Calculated properties

MnScInBr6 in P312 by r2SCAN+U+rVV10 => electron density-of-states effective mass 7.1 m₀, effective density of states for electrons at T = 300 K 4.7e+20 per cm³, energy offset of the next same-spin conduction band 0.00 eV, hole effective mass 0.88 m₀, DOS effective mass m*_DOS (holes) 0.95 m₀, effective density of states for holes at T = 300 K 2.3e+19 per cm³
MnCo2InC in P4/mmm by r²SCAN => g(EF) 0.38 per eV per atom
YScO3 in P63cm, interstitial Sc, in the growth that favours it most by r2SCAN with HSE06 band edges => defect formation energy at mid-gap -1.21 eV
double perovskite Sr2TmSbO6 by r²SCAN => √⟨u²⟩ per Cartesian component for Sr at 298 K 0.085 Å, √⟨u²⟩ per Cartesian component for Tm at 298 K 0.058 Å, √⟨u²⟩ per Cartesian component for Sb at 298 K 0.051 Å, √⟨u²⟩ per Cartesian component for O at 298 K 0.088 Å
Sr5Ga5Sn in P-6m2 by r²SCAN => cell volume per atom 27.6 Å^3/atom
NiRhAl2 in P4/mmm by r²SCAN => formation energy -0.90 eV atom⁻¹
Sc2Mg3Cu4 in P-3m1 by r²SCAN => electron occupation of the 3d subshell per scandium atom 2.1, occupied Sc 3d band centre relative to EF -1.73 eV, electron occupation of the 3d subshell per copper atom 9.8, occupied Cu 3d band centre relative to EF -3.20 eV
Ti3Cu5 in Fmmm by r²SCAN => electron occupation of the 3d subshell per titanium atom 3.0, occupied Ti 3d band centre relative to EF -1.79 eV, electron occupation of the 3d subshell per copper atom 9.7, occupied Cu 3d band centre relative to EF -3.41 eV
TiAl(101)/Ti-terminated 211 MAX-type Ti2AlC(0001) by r2SCAN+rVV10 => work of interfacial separation per unit area 4.11 J m-2, Wad (capped at 2γ_metal) 4.09 J m-2, contact angle 0 °, interfacial separation 2.46 Å
AgAuP3 in C2/m by r²SCAN => hole band mass in a direction inclined at 5° to [100] 0.24 m₀, hole effective mass along [010] 0.37 m₀, mh* (5° from c*) 1.2 m₀
H2InCl5 in P1 by RS-DDH => calculated lowest direct bandgap 6.983 eV
La2Rh6As3 in P-62m by r²SCAN => magnetization M 0.08 μ_B/atom
NOF3 (trifluoramine oxide) in P21/c by HSE => calculated energy band gap 7.68 eV
K2CrBr6 in Fm-3m by r2SCAN+U+rVV10 => magnetization M 0.00 μ_B/atom
PdCu2 in C2/m, +2.4% uniaxial strain along [100] by r²SCAN => density of states within about 0.2 eV of the Fermi energy 0.328 states/eV per atom, energy relative to the unstrained structure 2.020 meV atom⁻¹, axial stress under uniaxial loading (tensile positive) 2.251 GPa
Sr3LuFeO6 in R-3c by r2SCAN+U => energy above the convex hull 20 meV atom⁻¹, density 6.30 g/cm3
CuInSn in P63mc, on the lattice of AuInSn by LDA => density of states within about 0.2 eV of the Fermi energy 0.481 states/eV per atom
Hg2InAlBr4 in Cm by r²SCAN => formation energy -0.93 eV atom⁻¹
Mg2Zr2Ag in I4/mmm by r²SCAN => unscreened Drude ħω_p 4.45 eV, smallest principal Drude plasma energy ħω_p 3.63 eV, lowest plasmon frequency 11.00 eV, −Re(ε)/Im(ε) at a wavelength of 633 nm 0.46, αs (opaque sample) 35 %, VLT (10 nm film) 21 %
SnW2O8 in P2/c by HSE => calculated energy band gap 4.29 eV
Rb3Y2InO6 in C2/m by r2SCAN shifted to the HSE06 gap => direct absorption onset at α = 1 μm⁻¹ 4.70 eV, calculated E_onset − Eg 0.13 eV, direct absorption onset at α = 10 μm⁻¹ 5.43 eV, direct optical absorption coefficient α at λ = 589 nm 0.00 per μm, theoretical maximum power conversion efficiency of a 0.5 μm thick solar cell from direct absorption 0.0 %
Cs2PbF6 in P-3m1, at 1.5 GPa by r²SCAN (remark: without LO-TO splitting) => highest-frequency Γ mode without LO–TO splitting 509 cm-1
ScHfZrAl in Pmmm by r²SCAN => absorption cross section per unit volume of a small sphere in water from 400 to 700 nm 17 μm²/μm³, absorption cross section per unit volume of a small sphere in water from 700 to 1350 nm 4.0 μm²/μm³
Hf3Ge2P in Immm by r²SCAN => Hf-5d N(EF) per eV per Hf atom 0.45, Ge-4s N(EF) per eV per Ge atom 0.008, Ge-4p N(EF) per eV per Ge atom 0.20, P-3p N(EF) per eV per P atom 0.093